Crystal & Symmetry & Theory & Remark & Result & measured \\
\hline
tetragonal MoNi$_{3}$Pd$_{4}$ & P$\bar{4}$m2 & r2SCAN meta-GGA & - & crystal density 10.85 g cm⁻³; average nearest-neighbour interatomic distance 2.638 Å; unit-cell edge length a 3.767 Å; c lattice constant 7.521 Å; average distance from Pd to its 12 nearest neighbors 2.663 Å & - \\
orthorhombic Ag$_{2}$HfTiO$_{2}$(AsO$_{4}$)$_{2}$ & Pna2$_{1}$ & r2SCAN+rVV10 & - & crystal density 5.47 g cm⁻³; energy relative to competing phases 43 meV per atom; cohesive energy per atom 5.26 eV atom⁻¹ & - \\
rhombohedral Ta$_{2}$MnCo$_{3}$ & R$\bar{3}$m & r2SCAN meta-GGA & - & crystal density 12.8 g cm⁻³ & - \\
trigonal Ni$_{3}$MnTe$_{4}$ & P$\bar{3}$m1 & r2SCAN meta-GGA & - & crystal density 7.64 g cm⁻³; cohesive energy per atom 3.51 eV atom⁻¹; density of states at the Fermi level 0.384 per eV per atom & - \\
Zn2GeSiN4 & I-4 & r2SCAN meta-GGA & - & crystal density 5.53 g cm⁻³; energy relative to competing phases 10 meV per atom; cohesive energy per atom 4.45 eV atom⁻¹ & - \\
1T-VSe$_{2}$ & - & r2SCAN+rVV10 & - & crystal density 5.63 g cm⁻³; cohesive energy per atom 4.29 eV atom⁻¹; density of states at the Fermi level 0.453 per eV per atom & - \\
Na5Mg4Au5Sc2Sn4O20 & P-1 & r2SCAN meta-GGA & - & crystal density 6.96 g cm⁻³; cohesive energy per atom 4.69 eV atom⁻¹ & - \\
orthorhombic Au$_{2}$GaSb$_{2}$ & Cmc2$_{1}$ & DFT (PBEsol) & - & crystal density 10.04 g cm⁻³; average nearest-neighbour interatomic distance 2.654 Å; unit-cell edge length a 4.234 Å; b-axis lattice constant 12.03 Å; c lattice constant 9.191 Å; first-shell ⟨d⟩ at the Sb site 2.954 Å & - \\
tetragonal BaMgCo$_{2}$N$_{2}$ & P4$_{2}$/mcm & r2SCAN meta-GGA & - & crystal density 5.46 g cm⁻³; cohesive energy per atom 4.11 eV atom⁻¹ & - \\
triclinic SiGeS$_{4}$ & P1 & HSE06 hybrid DFT & - & crystal density 2.697 g cm⁻³; average nearest-neighbour interatomic distance 2.155 Å; unit-cell edge length a 7.990 Å; b-axis lattice constant 7.990 Å; c lattice constant 10.48 Å & - \\
HfTi5C4 & C2/m & r2SCAN meta-GGA & - & crystal density 6.09 g cm⁻³; energy relative to competing phases 94 meV per atom; cohesive energy per atom 6.84 eV atom⁻¹; density of states at the Fermi level 0.57 per eV per atom & - \\
a-Si-B-O-N (cation ratio Si:B = 60:40, N/(N+O) = 0.39) & - & r2SCAN+rVV10 & a learned potential made the glass & mass per unit volume 2.345 g cm⁻³; E 99.237 GPa; avg. CN of cations 3.564; average nearest-neighbor bond length 1.590 Å; energy of formation -2.006 eV atom⁻¹ & - \\
monoclinic Li$_{2}$SiSe$_{3}$ & Cc & HSE06 hybrid DFT & - & crystal density 3.367 g cm⁻³; average nearest-neighbour interatomic distance 2.337 Å; unit-cell edge length a 6.842 Å; b-axis lattice constant 12.53 Å; c lattice constant 6.598 Å; lattice angle β of the conventional cell 103.5 deg & - \\
hexagonal RhIn$_{6}$Ge$_{2}$ & P$\bar{6}$2m & r2SCAN meta-GGA & - & crystal density 7.85 g cm⁻³ & - \\
beta-NH$_{4}$LiSO$_{4}$ & Pna2$_{1}$ & r2SCAN meta-GGA & - & crystal density 1.92 g cm⁻³ & density = 1.896 g/cm³ (II, 298 K, X-ray) \\
monoclinic HfTi$_{2}$O$_{6}$ & C2/m & r2SCAN meta-GGA & - & crystal density 5.96 g cm⁻³; energy relative to competing phases 64 meV per atom; cohesive energy per atom 7.07 eV atom⁻¹ & - \\
a-ZrTiTaO$_{x}$ (Zr:Ti:Ta = 65:22:13) & - & r2SCAN+rVV10 & a learned potential made the glass & volumetric mass density 5.60 g cm⁻³ & - \\
rhombohedral Nb$_{2}$Cr$_{3}$Mn & R$\bar{3}$m & r2SCAN meta-GGA & - & crystal density 7.80 g cm⁻³ & - \\
monoclinic Be$_{2}$Sn$_{2}$BiSb$_{3}$ & C2 & r2SCAN meta-GGA & - & crystal density 5.976 g cm⁻³; average nearest-neighbour interatomic distance 2.565 Å; unit-cell edge length a 13.73 Å; b-axis lattice constant 6.114 Å; c lattice constant 6.128 Å; lattice angle β of the conventional cell 116.4 deg & - \\
cubic Sc$_{4}$NiAl & F$\bar{4}$3m & r2SCAN meta-GGA & - & crystal density 3.64 g cm⁻³; energy relative to competing phases -7 meV per atom; cohesive energy per atom 4.43 eV atom⁻¹; density of states at the Fermi level 0.82 per eV per atom & - \\
Mn6Ge & C2/m & r2SCAN meta-GGA & - & crystal density 6.71 g cm⁻³; energy relative to competing phases 25 meV per atom; cohesive energy per atom 3.39 eV atom⁻¹; density of states at the Fermi level 0.55 per eV per atom & - \\
hexagonal Y$_{3}$O$_{5}$ & P6$_{3}$/mcm & r2SCAN meta-GGA & - & crystal density 5.90 g cm⁻³; energy relative to competing phases 188 meV per atom; cohesive energy per atom 6.76 eV atom⁻¹ & - \\
a-ZrTaNbO$_{x}$ (Zr:Ta:Nb = 76:13:11) & - & r2SCAN+rVV10 & a learned potential made the glass & mass per unit volume 5.679 g cm⁻³; E 119.385 GPa; avg. CN of cations 6.310; average nearest-neighbor bond length 2.092 Å; energy of formation -3.465 eV atom⁻¹ & - \\
SrTi2Bi2O & P4/mmm & DFT (PBEsol) & - & crystal density 7.65 g cm⁻³; energy relative to competing phases 46 meV per atom; density of states at the Fermi level 0.60 per eV per atom & - \\